With OFR2, we obtain for tetragonal Sc4BiSb3Se4 (space group I4mm, tetragonal) a unit cell volume of 574.5 Å³ and a number of atoms in the cell of 24.

Calculations on tetragonal BaAg2Ge2 (space group I4/mmm, tetragonal) with GGA-PBE yield a unit cell volume of 235.1 Å³, a number of formula units Z of 2 and a volume per atom of 23.51 Å³.